Simulation summary

| crystal | space group | method | r2SCAN full-QHA average linear CTE at room temperature [10⁻⁶/K] | percentage of the positive CTE contribution offset by negative-Grüneisen modes at room temperature (r2SCAN) [%] |
|---|---|---|---|---|
| Hf3BN2 | Cmcm, orthorhombic | DFT (r2SCAN) | 6.3 | 0.00 |